Calculated properties

| formula | symmetry | functional | result |
|---|---|---|---|
| Li2LuIn | Fm-3m | SevenNet-l3i5 (machine-learned potential) | volume of the conventional unit cell (16 atoms) 311.0 Å³; volume per atom 19.44 Å³ |
| B31 NiSi | - | DFT-PBEsol | volume of the conventional unit cell 94.41 Å³; number of formula units Z 4; volume per atom 11.80 Å³ |
| Pb2ZrTiO6 | P4/mmm | DFT-PBE | volume of the conventional unit cell (10 atoms) 135.2 Å³ |
| Pt2ZrTiS4Se4 | C2/m | SevenNet-0+D3(BJ) (machine-learned potential) | volume of the conventional unit cell 473.7 Å³; number of formula units Z 2 |
| Zr2SeS | P-3m1 | MACE-MPA-0 (machine-learned potential) | volume of the conventional unit cell (16 atoms) 302.5 Å³ |
| O3-NaTiO2 | - | DFT (r2SCAN) | volume of the conventional unit cell (hexagonal axes) 127.4 Å³; number of formula units Z 3 |
| NiTiTe3 | P63mc | r2SCAN+rVV10 | volume of the conventional unit cell 234.5 Å³; number of formula units Z 2 |
| W | P6/mmm | r2SCAN+rVV10 | volume of the conventional unit cell (3 atoms) 48.47 Å³; volume per atom 16.16 Å³ |